DFT results

DFT-HSE06 run on thallium bromide (TlBr5) in Cm, #8 finished: calculated smallest direct band-gap energy Eg,dir = 2.70 eV, calculated band gap including spin-orbit coupling = 2.55 eV, calculated direct gap Eg,dir with spin-orbit coupling included = 2.66 eV
r²SCAN+rVV10 run on full-Heusler Ru2TiGe finished: calculated smallest direct band-gap energy Eg,dir = 0.40 eV